{"formula": "Mg8B5N10I", "sg": "#74", "case": "Be(B), 8h site at (0, 0.11, 0.1)", "xc": "HSE06", "remark": "further charges may be stable", "transition level ε(0/-1) measured from the VBM [eV]": 0.94, "transition level ε(0/-1) measured down from the CBM [eV]": 2.99}
{"formula": "HZO (HfZrO4)", "sg": "#7", "case": "Y(Hf)–Y(Hf), atomically ordered alloy", "xc": "PBE0", "remark": "the host may rearrange around Y_Hf–Y_Hf(+1)", "transition level ε(+1/0) measured from the VBM [eV]": 0.89}
{"formula": "Sr2Ge3O8", "sg": "C2/m", "case": "Sb on Ge's site, site 4h at 0 0.26 0.5", "xc": "DD-RSH-CAM", "transition level ε(+1/-1) measured from the VBM [eV]": 5.38, "transition level ε(+1/-1) measured down from the CBM [eV]": 1.09}
{"formula": "CaGe2O5", "sg": "#2", "case": "Li(Ca)", "xc": "HSE06", "remark": "further charges may be stable", "transition level ε(0/-1) measured from the VBM [eV]": 0.95, "transition level ε(0/-1) measured down from the CBM [eV]": 3.67}
{"formula": "Ca2Zr3O8", "sg": "#12", "case": "O(i)", "xc": "r²SCAN with HSE06 band edges", "transition level ε(-1/-2) measured from the VBM [eV]": 3.09, "transition level ε(-1/-2) measured down from the CBM [eV]": 2.30}
{"formula": "MgCdTe2", "sg": "#122", "case": "substitutional vanadium on the Mg site", "xc": "HSE06", "transition level ε(+1/0) measured from the VBM [eV]": 0.89, "transition level ε(+1/0) measured down from the CBM [eV]": 1.56}
{"formula": "strontium aluminum niobate (Sr2AlNbO6)", "sg": "#225", "case": "Nb(Al)", "xc": "HSE06", "transition level ε(+2/+1) measured from the VBM [eV]": 3.59, "transition level ε(+2/+1) measured down from the CBM [eV]": 0.92, "transition level ε(+1/0) measured from the VBM [eV]": 3.86, "transition level ε(+1/0) measured down from the CBM [eV]": 0.66, "transition level ε(0/-1) measured from the VBM [eV]": 3.97, "transition level ε(0/-1) measured down from the CBM [eV]": 0.54}
{"formula": "InAl3N4", "sg": "Cm", "case": "N on In's site", "xc": "HSE06", "transition level ε(0/-1) measured from the VBM [eV]": 2.03, "transition level ε(0/-1) measured down from the CBM [eV]": 1.47}
{"formula": "monoclinic zirconium dioxide", "case": "Ca(Zr)–Ga(Zr)", "xc": "HSE06", "remark": "the host may rearrange around Ca_Zr–Ga_Zr(-1); a level of Ca_Zr–Ga_Zr may be missing", "transition level ε(-1/-3) measured from the VBM [eV]": 1.84, "transition level ε(-1/-3) measured down from the CBM [eV]": 3.37}
{"formula": "Bi6HfO8(PO4)2", "sg": "#5", "case": "Sn(Bi), 4c lattice site at (0.01, 0, 0.35) in reduced coordinates", "xc": "HSE06", "remark": "further charges may be stable", "transition level ε(+1/-1) measured from the VBM [eV]": 2.06, "transition level ε(+1/-1) measured down from the CBM [eV]": 2.05}
{"formula": "Sr4Cu2O7", "sg": "#14", "case": "H(i)", "xc": "r²SCAN with HSE06 band edges", "transition level ε(+1/0) measured from the VBM [eV]": 1.51, "transition level ε(+1/0) measured down from the CBM [eV]": 0.66}
{"formula": "silver indium sulfide (AgInS2)", "sg": "#166", "case": "Ag(i)", "xc": "r²SCAN with HSE06 band edges", "transition level ε(+1/0) measured from the VBM [eV]": 0.90, "transition level ε(+1/0) measured down from the CBM [eV]": 0.01}